Simulation summary

Tl$_{2}$PuCl$_{6}$ (thallium plutonium chloride) in C2/m, no. 12
functional: r²SCAN+rVV10
E_above_hull: 0.0 meV/atom
cohesive energy: 3.58 eV atom⁻¹
theoretical density: 5.49 g/cm^3
energy of formation including the spin-orbit interaction: -1.742 eV atom⁻¹

chalcopyrite LiInTe$_{2}$
functional: DFT-HSE06
calculated direct gap E$_{g}$^dir: 2.30 eV
experiment: band gap = 1.5 eV (tetragonal, direct)

RbGeH$_{3}$ in P2$_{1}$/m, no. 11
functional: DFT-r2SCAN
heat of formation: -0.19 eV atom⁻¹

Cu$_{2}$MnSnSe$_{2}$S$_{2}$ in C2, no. 5
functional: r²SCAN shifted to the HSE06 gap
principal index of refraction at λ = 589 nm with vibration direction 12° from c: 3.16
b-axis refractive index at 589 nm: 3.29
RI at 589 nm (vibration direction 15° from a): 3.50

MgBeH$_{4}$ (magnesium beryllium hydride) in Pnma, no. 62
functional: DFT-r2SCAN
heat of formation: -0.18 eV atom⁻¹

alpha-quartz GeO$_{2}$, Hf–F defect pair (Hf$_{Ge}$–F$_{O}$)
functional: DFT-HSE06
remark: F_O–Hf_Ge(-1) has rearranged away from the named sites
complex binding energy for Fermi energy at the conduction band edge (positive means attraction): 0.46 eV

Fe$_{3}$C (iron carbide) in R$\bar{3}$c, no. 167
functional: DFT-PBEsol
net magnetization: 1.30 μB per atom
experiment: Fe3C (cementite, Pnma): saturation moment per atom = 1.2 μB (291 K, average per Fe atom at 18 C)

Ag₂HgSnTe₃S in Cm
functional: HSE06 + spin-orbit coupling
undoped electrical conductivity over relaxation time at 300 K: 0.00017 ×10¹⁸ per Ω m s
undoped electrical conductivity over relaxation time at 600 K: 0.035 ×10¹⁸ per Ω m s
undoped electrical conductivity over relaxation time at 900 K: 0.29 ×10¹⁸ per Ω m s

NiC8O2N6H12S2 in P21/c
functional: r²SCAN+rVV10
heat of formation: -0.09 eV atom⁻¹

ScIrPtZn in F-43m
functional: DFT-r2SCAN
Ir–Zn nearest-neighbor distance: 2.71 Å
Sc–Ir nearest-neighbor distance: 2.71 Å
Sc–Pt nearest-neighbor distance: 2.71 Å

Ag$_{3}$In$_{2}$(PO$_{4}$)$_{3}$ in C2/c, no. 15, evaluated at temperature T = 300 K
functional: DFT-r2SCAN
lattice thermal conductivity (k$_{L}$): 0.87 W/m·K
phonon thermal conductivity of the isotopically pure crystal: 0.87 W/m·K
lattice contribution to the thermal conductivity with 100 nm grains: 0.84 W/m·K
lattice heat diffusivity: 0.36 mm²/s
isochoric heat capacity per unit volume: 2.38 MJ/(m³ K)
heat-capacity-weighted phonon–phonon linewidth in per cent of frequency: 6.0

Lu$_{6}$Ni$_{2}$Sn intermetallic in Immm, no. 71, (1 1 0)-oriented surface, nonmagnetic calculation
functional: DFT-r2SCAN
E$_{vac}$ − E$_{F}$: 3.84 eV

Sc2Rh5P2 in P4/mmm, neutral Rh interstitial, 36-atom cell
functional: DFT-PBEsol
average DOS within approximately ±0.4 eV of the Fermi level: 0.456 states/eV per atom

AgCu3O4 in P42/m
functional: DFT-r2SCAN
K$_{0}$: 139 GPa

Y3WO6(BO3) in P63
functional: DFT-r2SCAN
band center of the strongest IR absorption: 1344 cm^-1
absolute infrared intensity of the most intense band: 2360 km/mol
ΣI_IR: 13416 km/mol
highest polar LO phonon frequency: 1382 cm^-1

LaPdIn$_{4}$ intermetallic in Cmcm, no. 63
functional: DFT-r2SCAN
T$_{c}$ (μ* = 0.10): 0.21 K
T$_{c}$ (μ* = 0.16): 0.00 K

amorphous Ge24Te40Se36
functional: r²SCAN+rVV10
remark: a learned potential made the glass; this method failed its lab check; its conductivities tend to be low
k$_{AF}$ (T = 100 K): 0.114 W/m·K
k$_{AF}$ (T = 150 K): 0.118 W/m·K
k$_{AF}$ (T = 200 K): 0.120 W/m·K
k$_{AF}$ (T = 250 K): 0.121 W/m·K
k$_{AF}$ (T = 400 K): 0.123 W/m·K
k$_{AF}$ (T = 500 K): 0.123 W/m·K

Sr$_{3}$PdAu$_{2}$ intermetallic in Cmmm, no. 65
functional: DFT-r2SCAN
bare intraband plasma frequency ħω_p: 4.98 eV
minimum unscreened plasma energy over polarizations: 4.88 eV
lowest volume plasmon energy E$_{p}$: 7.22 eV
quasi-static Q$_{LSPR}$ (−ε$_{1}$/ε$_{2}$) at 633 nm: 0.33
solar energy absorption of an opaque layer: 43 %
T$_{vis}$ of a 10 nm film: 42 %

C$_{31}$H$_{24}$N$_{9}$O in P1, no. 1
functional: r²SCAN+rVV10
N 2p orbital occupancy per atom: 3.4
mean energy of the filled nitrogen 2p states measured from the valence band edge: -4.39 eV

La$_{8}$Au$_{2}$C (lanthanum gold carbide) in C2/m, no. 12
functional: DFT-r2SCAN
elastic constant C$_{11}$: 40.4 GPa
elastic constant C$_{12}$: 13.0 GPa
elastic constant C$_{13}$: 21.2 GPa
elastic constant C$_{22}$: 62.6 GPa
elastic constant C$_{23}$: 23.2 GPa
elastic constant C$_{33}$: 45.8 GPa

TaOBr$_{3}$ in P4$_{2}$/m, no. 84
functional: DFT-r2SCAN
high-frequency relative permittivity: 3.52
min ω$_{opt}$(Γ): 15 cm^-1
highest phonon frequency at Γ with the non-analytical term correction: 752 cm^-1
average frequency of the IR-active modes: 57 cm^-1

C$_{12}$H$_{13}$N$_{5}$O$_{2}$S in P$\bar{1}$, no. 2
functional: r²SCAN+rVV10
atomic volume: 9.8 Å^3/atom

Ba$_{7}$Zr(BO$_{3}$)$_{6}$ in R$\bar{3}$, no. 148, N-on-O substitution, Wyckoff site 18f, x = 0.04, y = 0.15, z = 0.38, optimal growth conditions for forming this defect
functional: r²SCAN with HSE06 band edges
defect formation energy at the valence band maximum (q = +1): 1.59 eV
defect formation energy at the valence band maximum (q = 0): 2.32 eV
defect formation energy at the valence band maximum (q = -1): 4.45 eV

MgZrN$_{2}$ (magnesium zirconium nitride), film with its surfaces parallel to the (001) planes, ~11 Å thick ({11-20} of the parent hexagonal lattice)
functional: DFT-HSE06
electron affinity: 1.65 eV